Simulation summary

Task: estimate the PBEsol result for rhombohedral LuCoF6 (R-3).
Answer: bulk elastic modulus 10 GPa

Task: estimate the HSE06 result for the (10-1) face of monoclinic Ba3B6O11F2 (P2_1) (O termination above Ba, O and B, from the bulk band edges).
Answer: surface EA -0.60 eV

Task: estimate the r2SCAN result for orthorhombic Ca2NiCu (Amm2).
Answer: CIELAB lightness L* 79, CIE 1976 a* coordinate -1, CIE 1976 b* coordinate 4 and CIELAB chroma 4

In experiments on Zr3Al3C5 (P63/mmc), the shear modulus is 157 GPa (ceramic) and the Young's modulus is 374 GPa (ceramic).
Task: estimate the r2SCAN result for Zr3Al3C5 (P63/mmc).
Answer: shear modulus 165 GPa and elastic modulus (E) 391 GPa